Computed values

Within SCAN, orthorhombic lithium niobate in #63 is found to have a unit-cell volume of 282.3 Å³ and a number of atoms in the cell of 20.

Within r²SCAN, Ba3Ag3Sb2As in R32 is found to have a unit-cell volume (hexagonal axes) of 830.0 Å³ and a number of atoms in the cell of 27.

Within PBEsol+D3(BJ), trigonal CsF6NaSe in P312 is found to have a unit-cell volume (9 atoms) of 174.9 Å³.

Within r²SCAN+rVV10, orthorhombic BaCaHgTe$_{3}$ in #63 is found to have a unit-cell volume (Z = 4) of 816.7 Å³.

tetragonal Mg$_{2}$RuAg in #123 was studied in GGA-PBEsol, where its unit-cell volume equals 63.48 Å³ and its number of atoms in the cell equals 4.

Within MACE-MPA-0 (machine-learned potential), cubic Sb$_{4}$SiS$_{8}$ in #216 is found to have a unit-cell volume of 1383 Å³ and a number of atoms in the cell of 52.

Within r²SCAN, HgMnTeO6 in Pna21 is found to have a unit-cell volume (Z = 4) of 412.9 Å³ and a volume per atom of 11.47 Å³.

Fe2CoNi in Fm-3m was studied in r²SCAN, where its unit-cell volume (16 atoms) equals 183.2 Å³.